Calculated properties

Calculations on TlSr<sub>3</sub>RhO<sub>6</sub> (thallium strontium rhodium oxide) (R-3c) with r2SCAN shifted to the HSE06 gap yield a refractive index at 589 nm (E ⊥ c) of 2.23 and an index of refraction along c at a wavelength of 589 nm of 2.78.
Calculations on HfNb<sub>6</sub>Cl<sub>18</sub> (hafnium niobium chloride) (R-3) with r2SCAN+rVV10 yield a shortest Nb–Cl distance of 2.45 Å and a shortest Hf–Cl distance of 2.46 Å.
Calculations on TbSb (Fm-3m) with HSE06 yield an undoped electrical conductivity over relaxation time at 300 K of 120 ×10¹⁸ per Ω m s, an undoped electrical conductivity over relaxation time at 600 K of 120 ×10¹⁸ per Ω m s and an undoped electrical conductivity over relaxation time at 900 K of 120 ×10¹⁸ per Ω m s.
Calculations on intermetallic HfPtCu (I4mm) with r2SCAN yield a colour parameter L* of 71, an a* value of -3, a color parameter b* of 0.00 and a chroma (C*<sub>ab</sub>) of 3.
Calculations on ZnCrF<sub>5</sub> (zinc chromium fluoride) (P2<sub>1</sub>/c) with r2SCAN+U yield a density of states effective mass for electrons of 4.9 mₑ, an effective density of states in the conduction band at 300 K of 2.8e+20 per cm³, an energy of the next same-spin conduction band above the lowest conduction band of 0.00 eV, an exchange splitting between the conduction band minima of the two spin channels of 1.11 eV, a hole effective mass m<sub>h</sub>* of 16 mₑ and a hole DOS mass m<sub>dh</sub> of 11 mₑ.
Calculations on the point defect Pm<sub>Hg</sub> in MgHgZn<sub>2</sub>S<sub>4</sub> (magnesium mercury zinc sulfide) (I-42m) (growth conditions most conducive to defect formation) with r2SCAN with HSE06 band edges (remark: further charges may be stable) yield a ΔE<sub>f</sub>(q = +1) with the Fermi energy at the VBM of -0.01 eV and a ΔE<sub>f</sub>(q = -1) with the Fermi energy at the VBM of 5.23 eV.
With r2SCAN+U+rVV10, we obtain for Rb2Cu3NpF12 (C2) a magnitude of the Cu spin magnetic moment with spin-orbit coupling of 0.80 μB and a magnitude of the Np spin magnetic moment with spin-orbit coupling of 2.47 μB.
With r2SCAN, we obtain for intermetallic MgMoNi<sub>6</sub> (P4/mmm) a number of electrons in occupied 4d states per Mo atom of 5.4, a band center ε_4d − E<sub>F</sub> of occupied Mo states of -3.92 eV, a number of electrons in occupied 3d states per Ni atom of 8.9 and a band center ε_3d − E<sub>F</sub> of occupied Ni states of -2.24 eV.
With r2SCAN, we obtain for Pr3NiGa10 (Pmmm) a resistivity temperature coefficient α at 300 K of 0.35 % per K, a ρ(77 K) of 7.1 μΩ·cm, a 300 K resistivity of a 8 nm line along the most conductive of the three axes of 45 μΩ·cm, a current-weighted carrier mean free path ℓ (300 K) of 8.2 nm, a Drude relaxation time at 300 K of 11 fs and a Wiedemann–Franz estimate of κ<sub>e</sub> at T = 300 K of 20 W/m·K.
With r2SCAN+U, we obtain for Cu<sub>5</sub>FeRh<sub>6</sub>O<sub>13</sub> (copper iron rhodium oxide) (P-6m2) a bulk modulus B of 191 GPa.
With r2SCAN, we obtain for Na<sub>2</sub>Cu<sub>2</sub>Zr<sub>3</sub>S<sub>8</sub> (sodium copper zirconium sulfide) (C2/m) a V/N of 20.6 Å^3/atom.
With r2SCAN with spin–orbit coupling, we obtain for Sr<sub>4</sub>Bi<sub>2</sub>O (strontium bismuth oxide) (I4mm) (remark: The undoped crystal's own electrons and holes change the coefficient by 10 μV/K or more up to 10¹⁸ per cm³ at 900 K, and the second set's often at heavier doping and lower temperature too. Those values hang on the gap, and on giving electrons and holes the same relaxation time. r2SCAN usually makes a gap too narrow. HSE06 gives these bands a gap of 0.88 eV) an intrinsic electrical conductivity in the a direction divided by the relaxation time at 600 K of 0.0025 ×10¹⁸ per Ω m s, an intrinsic electrical conductivity in the a direction divided by the relaxation time at 900 K of 0.054 ×10¹⁸ per Ω m s, an intrinsic c-axis conductivity normalised by the relaxation time τ at 600 K of 0.00059 ×10¹⁸ per Ω m s and an intrinsic c-axis conductivity normalised by the relaxation time τ at 900 K of 0.014 ×10¹⁸ per Ω m s.